Calculated properties

MACE-MPA-0 (machine-learned potential) predicts that fcc Fe (remark: not the ground state) has a conventional cell volume (4 atoms) of 41.18 Å³.

r2SCAN+rVV10 predicts that CaBiSiO4Cl [P2/c] has a conventional cell volume of 237.9 Å³, a number of atoms in the cell of 16 and a volume per atom of 14.87 Å³.

GGA-PBEsol gives AgTlSSe [I2_12_12_1] a conventional cell volume of 424.6 Å³ and a number of formula units Z of 4.

PET-MAD-S 1.6+D3(BJ) (machine-learned potential) predicts that Al4As3P [P-43m] has a conventional cell volume of 175.9 Å³, a number of formula units Z of 1 and a volume per atom of 21.98 Å³.

SCAN predicts that PdAuSn4 [P4/mmm] has a conventional cell volume of 140.0 Å³, a number of formula units Z of 1 and a volume per atom of 23.33 Å³.

r²SCAN predicts that Tm2S3 [Ia-3] has a conventional cell volume of 1947 Å³ and a number of atoms in the cell of 80.

r²SCAN gives V4AuAlC2 [P-6m2] a conventional cell volume (8 atoms) of 96.91 Å³ and a volume per atom of 12.11 Å³.

r²SCAN gives CdTe a conventional cell volume of 282.7 Å³ and a number of formula units Z of 4.

AM05 predicts that zincblende BSb has a conventional cell volume of 142.2 Å³ and a number of formula units Z of 4.

r²SCAN gives D022 VPt3 a conventional cell volume of 117.8 Å³ and a number of formula units Z of 2.

PET-OMat-S (machine-learned potential) gives Mg3Se2Te [P-3m1] a conventional cell volume (Z = 1) of 136.7 Å³ and a volume per atom of 22.78 Å³.

GGA-PBEsol predicts that LaZrCo2Si2 [P-3m1] has a conventional cell volume of 103.3 Å³, a number of atoms in the cell of 6 and a volume per atom of 17.21 Å³.

rVV10 predicts that W3MoS8 [P-6m2] has a conventional cell volume of 223.1 Å³, a number of formula units Z of 1 and a volume per atom of 18.59 Å³.

r2SCAN+D3(BJ) predicts that ZrTi2SnSe8 [P2] has a conventional cell volume (Z = 1) of 288.8 Å³ and a volume per atom of 24.07 Å³.

CHGNet 0.3.0 (machine-learned potential) gives CaCrO4 [Imma] a conventional cell volume of 359.0 Å³ and a number of atoms in the cell of 24.

GGA-PBEsol gives YScGe2 [Pmc21] a conventional cell volume (8 atoms) of 162.9 Å³ and a volume per atom of 20.36 Å³.